DFT results

[hybrid DFT (HSE06)] Hf4SiP [No. 124], zirconium-on-hafnium substitution (Zr_{Hf}), 1 in 16: DOS within ~0.4 eV of EF = 0.288 states/eV per atom
[HSEsol] Ti4Zr4Bi3Sb [No. 38]: DOS within ~0.4 eV of EF = 0.656 states/eV per atom
[DFT (PBEsol)] ScPt2Zn [No. 139], neutral scandium-on-platinum antisite defect (Sc_{Pt}), 32-atom cell: DOS within ~0.4 eV of EF = 0.369 states/eV per atom
[DFT-LDA] ordered LaZnSi0.25Ge0.75 [No. 5]: DOS within ~0.4 eV of EF = 0.555 states/eV per atom
[r2SCAN+SOC] V12Ga3Sn [No. 47], neutral vanadium-on-gallium antisite defect (site 2 of 2), 32-atom cell: DOS within ~0.4 eV of EF = 1.211 states/eV per atom
[TPSS] MoP2 [No. 36], silver-on-molybdenum substitution (Ag_{Mo}), 12.5% Ag: DOS within ~0.4 eV of EF = 0.289 states/eV per atom
[r2SCAN+rVV10] CaCr2B6 [Immm], neutral B vacancy (site 2 of 2), 27-atom cell: DOS within ~0.4 eV of EF = 0.349 states/eV per atom, spin polarization near the Fermi level = 9.44 %, total spin magnetic moment of the cell = 4.808 μ_B, highest spin moment of any atom = 1.951 μ_B
[DFT (PBEsol)] purple plague (AuAl2) [Fm-3m], Mg substituting for Al, 1 in 32 (remark: doubtful): DOS within ~0.4 eV of EF = 0.344 states/eV per atom
[DFT (r2SCAN)] Nb4SO7 [No. 146]: DOS within ~0.4 eV of EF = 0.606 states/eV per atom
[WC] CaY3In8 [No. 160]: DOS within ~0.4 eV of EF = 0.567 states/eV per atom
[DFT (PBEsol)] YPt3P [No. 6], neutral yttrium self-interstitial (Y_{i}), 30-atom cell: DOS within ~0.4 eV of EF = 0.399 states/eV per atom
[LAK] Ta4VB6 [No. 65]: DOS within ~0.4 eV of EF = 0.288 states/eV per atom
[hybrid DFT (HSE06)] In7NAs6 [R3m], on the lattice of In7NP6: DOS within ~0.4 eV of EF = 0.043 states/eV per atom
[WC] Ta6Ru7 [No. 166]: DOS within ~0.4 eV of EF = 1.144 states/eV per atom
[HSE06+D3(BJ)] TiPt3S3Te4Se [No. 8]: DOS within ~0.4 eV of EF = 0.145 states/eV per atom
[DFT-LDA] Pd5Au4Ag2 [P-1], Cu substituting for Ag, 1 in 6: DOS within ~0.4 eV of EF = 0.684 states/eV per atom
[MS-PBEl] HfTi2Si3 [No. 2]: DOS within ~0.4 eV of EF = 0.403 states/eV per atom
[BEEF-vdW] L10 AuCu [No. 123], cobalt-on-gold substitution (Co_{Au}), 1 in 16: DOS within ~0.4 eV of EF = 0.351 states/eV per atom, spin polarization near the Fermi level = -22.25 %, total spin magnetic moment of the cell = 1.376 μ_B, highest spin moment of any atom = 1.531 μ_B
[DFT (r2SCAN)] Sn2Si4C3Ge3 [No. 6], neutral silicon-on-tin antisite defect (Si_{Sn}) (next to 1 C), 24-atom cell: DOS within ~0.4 eV of EF = 0.203 states/eV per atom
[DFT (PBEsol)] MgRuO3 [No. 182]: DOS within ~0.4 eV of EF = 0.570 states/eV per atom, polycrystalline shear modulus in the Voigt-Reuss-Hill approximation = 66.60 GPa, modulus of elasticity (Hill average) = 171.3 GPa, C11 = 186.1 GPa, C12 = 88.91 GPa, C13 = 60.41 GPa
[hybrid DFT (HSE06)] NbWS3Se, neutral sulfur-on-selenium antisite defect (S_{Se}) in a sheet, 36-atom cell: DOS within ~0.4 eV of EF = 0.288 states/eV per atom
[DFT (PBEsol)] Fe3RhSb8 [No. 10], neutral vacancy on the iron sublattice (V_{Fe}) (site 2 of 2), 24-atom cell: DOS within ~0.4 eV of EF = 0.586 states/eV per atom, spin polarization near the Fermi level = 0.54 %, total spin magnetic moment of the cell = 1.336 μ_B, highest spin moment of any atom = 0.561 μ_B
[DFT (PBEsol)] Ni2B [No. 225], neutral vacancy on the nickel sublattice (V_{Ni}), 24-atom cell: DOS within ~0.4 eV of EF = 0.354 states/eV per atom
[r2SCAN+SOC] TiMoSiC3 [No. 156], neutral vacancy on the titanium sublattice (V_{Ti}) (site 2 of 2), 48-atom cell: DOS within ~0.4 eV of EF = 0.227 states/eV per atom